Simulation summary

compound, symmetry, system, functional, remark, calculated band gap [eV]
ZnHSe, "C2/m, #12", -, HSE, -, 3.03
NaAg2PoF, "P4/mmm, #123", -, HISS, -, 0.00
VNbWP3, "R3, #146", -, LAK, -, 0.00
Ti3TaC2N2, "R-3m, #166", "biaxial ε∥ = +1.5%, (10-10) plane", SG4, -, 0.00
TlNd5Se4, "I4/m, #87", -, r2SCAN+rVV10, 4f levels left out, 0.00
Ti2PdIrSiGe, "P21, #4", 2:2 superlattice, HSE, -, 0.00
LuTaO4, "I41/a, #88", -, GW (G0W0@r2SCAN), -, 6.67
Y2VPt3Ge4, P-4m2, -, r²SCAN, -, 0.00